First-principles data

Within r2SCAN, tetragonal MgZr2Ga2 intermetallic in P4/mbm is found to have an orbital-resolved DOS at EF for Zr 4d (eV⁻¹ per Zr atom) of 0.60, an orbital-resolved DOS at EF for Ga 4s (eV⁻¹ per Ga atom) of 0.003 and an orbital-resolved DOS at EF for Ga 4p (eV⁻¹ per Ga atom) of 0.15.
monoclinic Sr4PbCeO8 (strontium lead cerium oxide) in P2/m was studied in r2SCAN, where its Bader partial charge averaged over Sr sites equals 1.58 e, its Bader partial charge averaged over Pb sites equals 2.00 e, its Bader partial charge averaged over Ce sites equals 2.29 e and its Bader partial charge averaged over O sites equals -1.33 e.
Within PBEsol, rhombohedral GeSn6C in R3m (P = 4 GPa) is found to have an average volume per atom of 26.8 Å^3/atom.
Within r2SCAN+U+rVV10, Tl2WBr6 in I4/m is found to have a maximum sphere-projected spin moment of 1.39 μ_B.
hexagonal Sc4GaSiC2 in P-6m2 was studied in r2SCAN, where its ε2^inter(0.5 eV) equals 8.9, its ε2^inter(0.75 eV) equals 9.7, its ε2^inter(1 eV) equals 13, its ε2^inter(1.25 eV) equals 19, its ε2^inter(1.5 eV) equals 24 and its ε2^inter(2 eV) equals 14.
Within r2SCAN+rVV10, orthorhombic Y3InS (yttrium indium sulfide) in Cmcm is found to have a bulk elastic modulus of 71 GPa.
Hf3Zr3AlBi2 in P-62m was studied in r2SCAN, where its dNN(Hf–Al) equals 2.70 Å, its dNN(Hf–Bi) equals 2.99 Å and its dNN(Zr–Al) equals 2.99 Å.
A (001)-oriented surface of cubic Ir4InSe8 (iridium indium selenide) in F-43m (10.6 Å thick layer) was studied in PBEsol, where its surface formation energy equals 0.50 J/m².